orthorhombic ZrPd6Au5 intermetallic in Cmmm was studied in r2SCAN, where its E_hull equals 0.0 meV per atom, its cohesive energy Ec equals 4.33 eV/atom, its Fermi-level density of states equals 0.34 per eV per atom, its unenhanced Sommerfeld coefficient γ equals 9.7 mJ/(mol K²), its D_calc equals 14.51 g/cm3 and its energy of formation including the spin-orbit interaction equals -0.387 eV/atom.

rhombohedral BaSr2Pd9 intermetallic in R-3m was studied in r2SCAN, where its E_hull equals 0.0 meV per atom, its cohesive energy Ec equals 4.08 eV/atom, its Fermi-level density of states equals 0.84 per eV per atom, its unenhanced Sommerfeld coefficient γ equals 23.6 mJ/(mol K²) and its D_calc equals 8.93 g/cm3.

Within r2SCAN, tetragonal WAl intermetallic in P4/nmm is found to have an E_hull of 27 meV per atom, a cohesive energy Ec of 5.90 eV/atom, a Fermi-level density of states of 0.40 per eV per atom, an unenhanced Sommerfeld coefficient γ of 1.88 mJ/(mol K²), a D_calc of 11.41 g/cm3 and an energy of formation including the spin-orbit interaction of -0.102 eV/atom.

Within r2SCAN, monoclinic YMgCu intermetallic in C2/m is found to have an E_hull of 18 meV per atom, a cohesive energy Ec of 3.43 eV/atom, a Fermi-level density of states of 0.71 per eV per atom, an unenhanced Sommerfeld coefficient γ of 4.98 mJ/(mol K²) and a D_calc of 4.50 g/cm3.

Experimentally, MoOF4 (P21/c) has a heat capacity of 127 J/(mol K) (298 K). Within r2SCAN+rVV10, MoOF4 in P21/c is found to have a constant-volume heat capacity (Cv, 50 K) of 31.8 J/(mol K), a constant-volume heat capacity (Cv, 100 K) of 62.4 J/(mol K), a constant-volume heat capacity (Cv, 200 K) of 97.8 J/(mol K), a constant-volume heat capacity (Cv, 298 K) of 115.8 J/(mol K), a constant-volume heat capacity (Cv, 600 K) of 138.0 J/(mol K) and a constant-volume heat capacity (Cv, 1000 K) of 145.2 J/(mol K).

In the lab, Dy2O3 (cubic, Ia-3) shows a standard entropy of 149.8 J/(mol K) (298 K). Within r2SCAN, harmonic, orthorhombic dysprosium oxide (Dy2O3) in Pbcn is found to have a first phonon band gap edge ratio from r2SCAN (upper/lower, 1 when there is no gap) of 1, a r2SCAN ZPE of 54.8 meV per atom and a vibrational entropy S_vib at 298 K (r2SCAN) of 117.0 J/(mol K).

Within r2SCAN, tetragonal Zr2PtGa2 intermetallic in P4/mbm is found to have an E_hull of 19 meV per atom, a cohesive energy Ec of 5.47 eV/atom, a Fermi-level density of states of 0.33 per eV per atom, an unenhanced Sommerfeld coefficient γ of 3.90 mJ/(mol K²), a D_calc of 9.63 g/cm3 and an energy of formation including the spin-orbit interaction of -0.917 eV/atom.

tetragonal Sc2Pd2Au intermetallic in P4/mbm was studied in r2SCAN, where its E_hull equals 55 meV per atom, its cohesive energy Ec equals 4.78 eV/atom, its Fermi-level density of states equals 0.72 per eV per atom, its unenhanced Sommerfeld coefficient γ equals 8.45 mJ/(mol K²), its D_calc equals 9.15 g/cm3 and its energy of formation including the spin-orbit interaction equals -0.853 eV/atom.

Within r2SCAN, tetragonal silver gold antimonide (Ag4Au4Sb) in I4/mmm is found to have an E_hull of 62 meV per atom, a cohesive energy Ec of 3.09 eV/atom, a Fermi-level density of states of 0.29 per eV per atom, an unenhanced Sommerfeld coefficient γ of 6.21 mJ/(mol K²), a D_calc of 13.57 g/cm3 and an energy of formation including the spin-orbit interaction of -0.006 eV/atom.

BeZnSn2As4 in I-42m was studied in r2SCAN, where its constant-volume heat capacity (Cv, 50 K) equals 56.8 J/(mol K), its constant-volume heat capacity (Cv, 100 K) equals 116.0 J/(mol K), its constant-volume heat capacity (Cv, 200 K) equals 164.8 J/(mol K), its constant-volume heat capacity (Cv, 298 K) equals 181.6 J/(mol K), its constant-volume heat capacity (Cv, 600 K) equals 194.4 J/(mol K) and its constant-volume heat capacity (Cv, 1000 K) equals 197.6 J/(mol K).

tetragonal lanthanum palladium gold arsenide (La2PdAu3As4) in P-4m2 was studied in r2SCAN, where its E_hull equals 125 meV per atom, its cohesive energy Ec equals 4.08 eV/atom, its Fermi-level density of states equals 0.30 per eV per atom, its unenhanced Sommerfeld coefficient γ equals 7.1 mJ/(mol K²), its D_calc equals 9.93 g/cm3 and its energy of formation including the spin-orbit interaction equals -0.724 eV/atom.

Within PBEsol+DMFT, V3C2N in Immm is found to have an electronic heat capacity coefficient of 11.574 mJ/(mol K²).

Within PBEsol+DMFT, tetragonal CoPt4Pd intermetallic in P4/mmm is found to have an electronic heat capacity coefficient of 76.62 mJ/(mol K²).

Within r2SCAN, CsCl-type RuGa is found to have an E_hull of 5 meV per atom, a cohesive energy Ec of 4.89 eV/atom, a Fermi-level density of states of 0.88 per eV per atom, an unenhanced Sommerfeld coefficient γ of 4.14 mJ/(mol K²) and a D_calc of 10.52 g/cm3.

trigonal CoPdNi4 intermetallic in P3m1 (+2.4% uniaxial strain along [11-20], other dimensions held) was studied in PBEsol+DMFT, where its electronic heat capacity coefficient equals 127.86 mJ/(mol K²).

Within r2SCAN, NaTi5Se8 in C2/m is found to have an E_hull of 16 meV per atom, a cohesive energy Ec of 4.55 eV/atom, a Fermi-level density of states of 0.32 per eV per atom, an unenhanced Sommerfeld coefficient γ of 10.8 mJ/(mol K²) and a D_calc of 4.95 g/cm3.

orthorhombic scandium molybdenum nitride (Sc2MoN4) in Pmma was studied in PET-MAD, harmonic, at constant volume, on a structure that the potential relaxed and DFT didn't, where its constant-volume heat capacity CV at 298 K (MLIP, harmonic approximation) equals 128.1 J/(mol K).

cubic BaBi3 intermetallic in Pm-3m was studied in r2SCAN+rVV10, where its E_hull equals 47 meV per atom, its cohesive energy Ec equals 3.03 eV/atom, its Fermi-level density of states equals 0.51 per eV per atom, its unenhanced Sommerfeld coefficient γ equals 4.84 mJ/(mol K²), its D_calc equals 9.52 g/cm3 and its energy of formation including the spin-orbit interaction equals -0.592 eV/atom.

Within r2SCAN+U, quasi-harmonic to first order, at constant pressure, with the electrons' part, if any, triclinic calcium vanadium oxide (CaV3O8) in P-1 is found to have a r2SCAN+U isobaric heat capacity at room temperature of 220 J/(mol K).

orthorhombic KMg(NH)(NH2) in Pnma was studied in r2SCAN, where its phonon contribution to the entropy (T = 50 K) equals 11.2 J/(mol K), its phonon contribution to the entropy (T = 100 K) equals 35.0 J/(mol K), its phonon contribution to the entropy (T = 200 K) equals 82.6 J/(mol K), its phonon contribution to the entropy (T = 298 K) equals 122.5 J/(mol K), its phonon contribution to the entropy (T = 600 K) equals 209.3 J/(mol K) and its phonon contribution to the entropy (T = 1000 K) equals 281.4 J/(mol K).

Within PBEsol+DMFT, tetragonal ScNbGa intermetallic in P4/nmm is found to have an electronic heat capacity coefficient of 4.041 mJ/(mol K²).

Within r2SCAN, orthorhombic titanium gallium carbide (Ti3GaC) in Pmmn is found to have an E_hull of 89 meV per atom, a cohesive energy Ec of 5.57 eV/atom, a Fermi-level density of states of 0.48 per eV per atom, an unenhanced Sommerfeld coefficient γ of 5.65 mJ/(mol K²) and a D_calc of 5.32 g/cm3.

Within harmonic phonons (r2SCAN, with PBEsol+U's Born charges), monoclinic Li5Zn2Ni3In5O15 in C2 is found to have a first phonon band gap edge ratio from r2SCAN (upper/lower, 1 when there is no gap) of 1, a r2SCAN ZPE of 57.5 meV per atom, a vibrational entropy S_vib at 298 K (r2SCAN) of 615 J/(mol K), an isochoric heat capacity at 298 K from r2SCAN harmonic lattice dynamics of 612 J/(mol K) and a harmonic ρc_v(298 K) from r2SCAN of 3.32 MJ/(m³·K).

cubic calcium cobalt silicide (Ca3Co4Si4) in I-43m was studied in r2SCAN, where its E_hull equals 8 meV per atom, its cohesive energy Ec equals 4.49 eV/atom, its Fermi-level density of states equals 0.64 per eV per atom, its unenhanced Sommerfeld coefficient γ equals 16.7 mJ/(mol K²) and its D_calc equals 4.37 g/cm3.